Simulation summary

cubic Pt$_3$CoSi$_8$ (space group Pm-3m, #221) | HISS | cell volume V (Z = 1) 175.8 Å³
rhombohedral Rh$_3$Mg$_3$Ge (space group R-3m, #166) | PET-MAD-S 1.6 (machine-learned potential) | cell volume V (hexagonal axes, Z = 3) 334.5 Å³ | volume per atom 15.93 Å³